O14STe4Yb2 (P-1, triclinic) by HSE06 => calculated least direct gap 3.81 eV
Chevrel phase LiMo6Se8 by r2SCAN => mean Bader charge (Li) 0.92 e, mean Bader charge (Mo) 0.86 e, mean Bader charge (Se) -0.76 e
LiUO3 (R3c) by r²SCAN+U and HSE06 => largest longitudinal e 3.44 C/m², largest longitudinal g 35.6 mV m/N
Bi2ZnB2O7 (Pba2) by PBE0 => formation energy -1.83 eV per atom
Cu2MgS4Si (I-42m, tetragonal), electrons as charge carriers by r²SCAN+SOC => Seebeck coefficient at 300 K (doping 1e+18 per cm³) -333 μV/K, Seebeck coefficient at 300 K (doping 1e+19 per cm³) -152 μV/K, Seebeck coefficient at 300 K (doping 1e+20 per cm³) -56 μV/K, Seebeck coefficient at 300 K (doping 1e+21 per cm³) -65 μV/K
AlMg3Sm4 (R-3m, rhombohedral), (11-20) face by r2SCAN (remark: on (11−20), next to Sm) => transition-state energy for splitting H2 in r2SCAN -0.15 eV
NiP8W (P-31c, trigonal) by r2SCAN => mean Bader charge (W) 1.10 e, mean Bader charge (Ni) 0.22 e, mean Bader charge (P) -0.17 e
Fe3Ga9La2 (Cmcm, orthorhombic), double counting: fixed, bands: r2scan, kelvin: 600 by r²SCAN+DMFT at 600 K with a fixed double counting, paramagnetic => paramagnet's gap by DMFT 0.0 eV, paramagnet's largest lasting local moment along one axis by DMFT 1.30 μB, largest instantaneous local moment along one axis by DMFT 2.09 μB